First-principles data

Compound & Symmetry & Functional & Result \\
\hline
BST50 & Amm2, no. 38 & DFT-PBEsol & unit-cell volume (20 atoms) 246.4 Å³ \\
CdTi8Sn15O32 & Cm & r2SCANh & volume of the unit cell (112 atoms) 1686 Å³ \\
ZnCo$_2$ & I4/mmm, no. 139 & DFT-r2SCAN & unit cell volume (Z = 2) 69.36 Å³; volume per atom 11.56 Å³ \\
Sn$_9$Si$_2$C & P3m1, no. 156 & DFT-PBEsol & unit cell volume (Z = 1) 343.2 Å³; volume per atom 28.60 Å³ \\